Calculated properties

hexagonal TaH$_{2}$ (tantalum dihydride) in P6$_{3}$mc, no. 186 by r²SCAN -> volume of the conventional unit cell (6 atoms) 46.08 Å³
trigonal Ga$_{3}$NP$_{2}$ in P3m1, no. 156 by r²SCAN -> unit cell volume (6 atoms) 103.3 Å³
trigonal ScBe$_{2}$Ge$_{2}$ in P-3m1, no. 164 by r²SCAN -> unit cell volume 79.10 Å³, number of formula units Z 1
Zr2As3NS12 in Pm by PBE -> cell volume V (18 atoms) 478.5 Å³
monoclinic SnPbAl$_{4}$O$_{8}$ in Pm, no. 6 by SevenNet-0+D3(BJ) (machine-learned potential) -> unit cell volume 199.1 Å³, number of formula units Z 1
CsCuO2 in Cmcm by LDA -> unit cell volume 324.8 Å³, number of atoms in the cell 16
trigonal Zr$_{6}$ON in P312, no. 149 by r²SCAN -> unit cell volume 290.8 Å³, number of formula units Z 2, volume per atom 18.17 Å³
monoclinic TiVO$_{4}$ in P2$_{1}$, no. 4 by MACE-MPA-0 (machine-learned potential) -> cell volume (Z = 2) 140.2 Å³
trigonal Al$_{6}$AsN$_{5}$ in P31m, no. 157 by PBEsol -> unit-cell volume (Z = 1) 143.2 Å³
BiVO4 in C2 by r²SCAN -> unit-cell volume 185.4 Å³, number of formula units Z 2
chalcopyrite BeGeAs$_{2}$ by r²SCAN -> volume of the unit cell (Z = 4) 316.3 Å³
cubic RhSbTe in P2$_{1}$3, no. 198 by optB86b-vdW -> unit cell volume (12 atoms) 267.8 Å³, volume per atom 22.32 Å³
hexagonal Be$_{19}$SiO$_{2}$N$_{10}$ in P6$_{3}$/mmc, no. 194 by SCAN -> cell volume V 457.6 Å³, number of formula units Z 2
tetragonal LiTmZrSe$_{4}$ in P4$_{1}$22, no. 91 by r²SCAN+rVV10 -> volume of the unit cell (28 atoms) 709.5 Å³, volume per atom 25.34 Å³
tetragonal CoBe$_{2}$As in P4/nmm, no. 129 by r²SCAN -> unit cell volume 107.8 Å³, number of atoms in the cell 8
orthorhombic LiPO$_{3}$ (lithium metaphosphate) in Pbcm, no. 57 by r²SCAN+D4 -> volume of the unit cell (Z = 4) 220.0 Å³